{"compound": "TbHo3S6", "space_group": "P21/m, monoclinic", "system": "missing Ho atom (V(Ho)), Wyckoff position 2e at (0.16, 0.25, 0.58)", "method": "r²SCAN with HSE06 band edges", "remark": "4f levels left out", "transition level above valence band (+1/-1) [eV]": 0.82, "transition level below conduction band (+1/-1) [eV]": 1.08, "transition level above valence band (-1/-3) [eV]": 1.07, "transition level below conduction band (-1/-3) [eV]": 0.83}
{"compound": "C12H18Fe3N4O18", "space_group": "P-1", "method": "r²SCAN+U+rVV10", "effective density of valence states at 300 K [per cm³]": 9.2e+20, "distance to the next valence band of its spin [eV]": 0.00, "distance to the valence top of the other spin [eV]": 0.27}
{"compound": "BaMg3TiN4", "space_group": "Cm, monoclinic", "system": "n-type conduction", "method": "r²SCAN + spin-orbit coupling", "Seebeck coefficient at 300 K (doping 1e+18 per cm³) [μV/K]": -665, "Seebeck coefficient at 300 K (doping 1e+19 per cm³) [μV/K]": -467, "Seebeck coefficient at 300 K (doping 1e+20 per cm³) [μV/K]": -273, "Seebeck coefficient at 300 K (doping 1e+21 per cm³) [μV/K]": -102}
{"compound": "C4H10N14O3", "space_group": "P-1, triclinic", "method": "r²SCAN+rVV10", "energy above hull [meV/atom]": 462, "cohesive energy [eV/atom]": 4.15, "density [g/cm³]": 1.82}
{"compound": "GaNbO4", "space_group": "P2/c, monoclinic", "method": "r²SCAN", "mean Bader basin volume (Ga) [Å³]": 7.0, "mean Bader basin volume (Nb) [Å³]": 9.0, "mean Bader basin volume (O) [Å³]": 11.9}
{"compound": "Ca2LaInO", "space_group": "P4/mmm", "method": "r²SCAN", "shear modulus [GPa]": 44.1, "Young's modulus [GPa]": 106, "Poisson ratio": 0.21, "density [g/cm³]": 4.79, "hydrostatic bulk modulus [GPa]": 60.4, "universal anisotropy index": 0.24}
{"compound": "Zr2MnAl", "space_group": "P4/mmm, tetragonal", "method": "r²SCAN", "mean Bader basin volume (Zr) [Å³]": 17.8, "mean Bader basin volume (Mn) [Å³]": 19.6, "mean Bader basin volume (Al) [Å³]": 21.4}
{"compound": "HfTaW14", "space_group": "Cmmm", "method": "r²SCAN", "unscreened plasma energy of free electrons [eV]": 6.12, "plasmonic quality −ε1/ε2 at 633 nm": 0.07, "sunlight absorbed by an opaque piece [%]": 37, "daylight through a 10 nm film [%]": 20, "width of hyperbolic range [eV]": 0.00, "mean interband ε2 from 800 to 2500 nm": 34}
{"compound": "ZrAuIn2", "space_group": "P4/mmm, tetragonal", "method": "r²SCAN", "mean interband ε2 from 800 to 2500 nm": 21}
{"compound": "K2Eu(CO3)2", "space_group": "R-3m, rhombohedral", "method": "HSE06", "calculated band gap [eV]": 2.47}
{"compound": "Li2Sr8B20O36(B2O5)(OH)2", "space_group": "P-1", "method": "r²SCAN", "shear modulus [GPa]": 48.5, "Young's modulus [GPa]": 121, "Poisson ratio": 0.25, "density [g/cm³]": 3.42, "hydrostatic bulk modulus [GPa]": 78.5, "universal anisotropy index": 0.93}
{"compound": "Ca5Mn8O13", "space_group": "R3m, rhombohedral", "method": "r²SCAN+U", "net moment [μB/atom]": 0.00}